Simulation summary

CaAgRhF6 (P42nm)
functional: DFT-r2SCAN
remark: signs depend on the cell's orientation
Pockels coefficient (r13): 5.87 pm/V
Pockels coefficient (r51): 5.56 pm/V
Pockels coefficient (r33): -0.81 pm/V